Computed values

- PdRhSc2 (P4/mmm, tetragonal): PBEsol lowest optical phonon at the zone centre (negative if imaginary) 100.5 cm⁻¹, resistivity from phonons at 300 K (in the basal plane) 11.41 μΩ cm, resistivity from phonons at 300 K (along c) 6.501 μΩ cm, electron-phonon coupling constant λ 0.217, electrons' mean free path at 300 K 12.50 nm
- Hf2KO6Sc (Imm2, orthorhombic): PBEsol lowest optical phonon at the zone centre (negative if imaginary) -71.90 cm⁻¹, mean electronic relative permittivity 4.639, long-wavelength refractive index (mean over directions) 2.154
- AgAlCoCu (Pmmm, orthorhombic): EAM (force field) (remark: doubtful: it relaxed to a cell whose proportions differ from the given one's by over 8%) lowest optical phonon at the zone centre (negative if imaginary) 120.2 cm⁻¹
- CsLiZrF6 (P312): PBEsol lowest optical phonon at the zone centre (negative if imaginary) 46.67 cm⁻¹, mean electronic relative permittivity 2.072, long-wavelength refractive index (mean over directions) 1.440, birefringence (extraordinary less ordinary index) -0.002
- Sb3AlNAs3 (Cm), -1.5% biaxial strain in the (001) plane: r2SCAN (remark: doubtful: it relaxed to a cell whose proportions differ from the given one's by over 8%) lowest optical phonon at the zone centre (negative if imaginary) 28.92 cm⁻¹
- AgY2Zr2 (I4/mmm, tetragonal): PBEsol lowest optical phonon at the zone centre (negative if imaginary) 76.78 cm⁻¹
- LaTi2Ni (P4/mmm): r2SCAN lowest optical phonon at the zone centre (negative if imaginary) 68.48 cm⁻¹
- Au2Cs2Te4Th (C2/m, monoclinic): PET-MAD-S 1.6 (machine-learned potential) lowest optical phonon at the zone centre (negative if imaginary) 18.50 cm⁻¹
- SnPbGe3Si3 (Pm): LDA lowest optical phonon at the zone centre (negative if imaginary) 44.17 cm⁻¹
- CsNO2 (Imm2, orthorhombic): LDA lowest optical phonon at the zone centre (negative if imaginary) -54.08 cm⁻¹
- N3NbVZr (P3m1, trigonal), on the lattice of ZrTiNbN3: PBEsol lowest optical phonon at the zone centre (negative if imaginary) 117.1 cm⁻¹
- IrRb4S4 (C2/m, monoclinic): PBEsol (remark: not the ground state) lowest optical phonon at the zone centre (negative if imaginary) 45.17 cm⁻¹
- AsCa2ClI2Mg (Pm, monoclinic): r2SCAN lowest optical phonon at the zone centre (negative if imaginary) 13.40 cm⁻¹, mean electronic relative permittivity 3.808, long-wavelength refractive index (mean over directions) 1.951
- LaRhSn3 (I4mm, tetragonal): r2SCAN lowest optical phonon at the zone centre (negative if imaginary) 69.89 cm⁻¹
- Bi2CaMg3N6 (P1, triclinic): PBEsol lowest optical phonon at the zone centre (negative if imaginary) 93.33 cm⁻¹
- Mg5ZnO6 (P-4m2): PBEsol lowest optical phonon at the zone centre (negative if imaginary) 132.5 cm⁻¹, mean lattice thermal conductivity at 300 K 25.62 W/(m K), lattice thermal conductivity across the c axis at 300 K 24.34 W/(m K), lattice thermal conductivity along the c axis at 300 K 28.17 W/(m K), mean lattice thermal conductivity at 300 K with a single isotope of each element 26.89 W/(m K)
- O4PtSr2 (Cmmm, orthorhombic): r²SCAN+D3(BJ)-ATM lowest optical phonon at the zone centre (negative if imaginary) 86.82 cm⁻¹, mean electronic relative permittivity 4.048, long-wavelength refractive index (mean over directions) 2.012
- InAl3P3As (P3m1): LDA lowest optical phonon at the zone centre (negative if imaginary) 54.88 cm⁻¹
- Pd3W (I4/mmm, tetragonal), at 5 GPa: PBEsol lowest optical phonon at the zone centre (negative if imaginary) 131.3 cm⁻¹
- Hf3SSe2Te3 (P3m1), -4.5% biaxial strain in the (0001) plane, other dimensions held: rVV10 lowest optical phonon at the zone centre (negative if imaginary) 22.02 cm⁻¹
- ReS2Se2Sn (P-6m2, hexagonal): LDA lowest optical phonon at the zone centre (negative if imaginary) 36.00 cm⁻¹
- Nb2NiRuSn2 (I-42d, tetragonal): MACE-MPA-0 (machine-learned potential) lowest optical phonon at the zone centre (negative if imaginary) 100.2 cm⁻¹
- Cu4IrNb (F-43m, cubic): PBEsol lowest optical phonon at the zone centre (negative if imaginary) 96.25 cm⁻¹
- GaNTi2 (R-3m, rhombohedral): HSE06 lowest optical phonon at the zone centre (negative if imaginary) 132.9 cm⁻¹